Q: What does PBEsol give for the magnesium rhodium germanide Mg2Rh3Ge in P-3m1?
A: The net magnetization is 0.00 μ_B/atom.

Task: estimate the r2SCAN result for Nb2GaB2 in P4/mbm.
Answer: mean atomic volume 11.9 Å³/atom

Experimentally, CdTe (zincblende, F-43m) has an electron mass of 0.11 m_e (300 K).
Task: estimate the PBEsol result for CdTe (cadmium telluride) in Cmc21.
Answer: average electron effective mass 0.06 m₀

Task: estimate the PBEsol result for Al3PSb2 in Imm2.
Answer: G_H 33.11 GPa, modulus of elasticity (Hill average) 84.42 GPa, Poisson's ratio ν_H in the Hill approximation 0.275, empirically estimated Vickers hardness 5.000 GPa and longitudinal acoustic velocity (polycrystalline average) 5.310 km/s